{"formula": "monoclinic LuY3Sb2Te2", "sg": "Cm, No. 8", "xc": "optB88-vdW", "remark": "doubtful: it includes the strain energy of another functional's geometry", "energy of mixing from Y2SbTe and Lu2SbTe in the R-3m structure [meV/atom]": 0.355}